Simulation summary

| formula | symmetry | case | functional | result |
|---|---|---|---|---|
| P3121 Te(10-10) on P21/c Bi2O3(010) | - | - | r2SCAN+rVV10 | minimum distance across the interface d_min 2.33 Å; interface dipole 0.61 eV |
| FeIn2AlO6 | R3 | - | r2SCAN+U and HSE06 | maximum longitudinal piezoelectric modulus e 2.18 C/m²; largest longitudinal piezoelectric charge coefficient 9.0 pC/N; maximum shear piezoelectric charge constant 7.7 pC/N; abs(dh) 8.0 pC/N; effective g33 along the optimum direction 51.6 mV m/N; max. thickness-mode k² 10.7 % |
| Sr2CrTaO6 | Fm-3m, #225 | spins ferromagnetic | LDA+U | calculated electronic band gap 2.47 eV |
| MgGeN2(010)/Al6Ge5(10-11) stack | - | - | r2SCAN+rVV10 with HSE06 band edges | valence band offset (MgGeN2 relative to Al6Ge5) -2.49 eV; conduction band offset (MgGeN2 relative to Al6Ge5) 0.872 eV |
| Ti5GaGe3 | P63/mcm, #193 | - | r²SCAN | magnetization M 0.00 μB per atom |
| AgNb3S6 | P63/mcm, #193 | - | r²SCAN | average QTAIM atomic volume of Ag 18.4 Å³; average QTAIM atomic volume of Nb 12.9 Å³; average QTAIM atomic volume of S 23.6 Å³ |
| Sc4TaRu5 | P4/mmm, #123 | - | r²SCAN | closest Ta–Ru contact distance 2.70 Å; closest Sc–Ru contact distance 2.72 Å |
| ZnGeAs2(100)/Ga2AsP(001) [zincblende (100)], lattice match 3 | - | - | r2SCAN+rVV10 | closest atomic contact across the interface 2.38 Å |
| Co2Ni9Ga | P4/mmm, #123 | - | r²SCAN | intraband plasma frequency 5.02 eV; RMS Fermi velocity 3.84 ×10⁵ m/s; ρ0 × λ 9.91 ×10⁻¹⁶ Ω m²; ωp,min 4.39 eV; highest plasma frequency ωp in any direction 5.31 eV; ρ × λ (best axis) 8.67 ×10⁻¹⁶ Ω m² |
| melilite-type Pr2Be2GeO7 | - | - | r²SCAN | ΔEf -3.05 eV atom⁻¹ |
| Pt2AuS4 | P2/m | - | r²SCAN | average Bader charge of Pt 0.48 e; average Bader charge of Au 0.24 e; average Bader charge of S -0.30 e |
| ScRh4Al3 | P4/mmm, #123 | - | r²SCAN | density of states at the Fermi level 0.23 per eV per atom |
| KInSiF6 | P312, #149 | - | r²SCAN | ΔE_hull 72 meV atom⁻¹; atomisation energy per atom 4.48 eV atom⁻¹; mass per unit volume 3.12 g cm⁻³ |
| Ac2RhBr | R-3m, #166 | - | r2SCAN+rVV10 | abs. cross section per particle volume (small sphere in water, 400–700 nm) 17 μm²/μm³; abs. cross section per particle volume (small sphere in water, 700–1350 nm) 8.6 μm²/μm³ |
| Pu2C2Br | C2/c, #15 | - | HSE06 | calculated electronic band gap 0.00 eV |
| YSc3Te2 | C2/m, #12 | - | r2SCAN+rVV10 | intraband plasma frequency 1.42 eV; RMS Fermi velocity 2.15 ×10⁵ m/s; ρ0 × λ 57.1 ×10⁻¹⁶ Ω m²; ωp,min 1.24 eV; highest plasma frequency ωp in any direction 1.63 eV; ρ × λ (best axis) 42.3 ×10⁻¹⁶ Ω m² |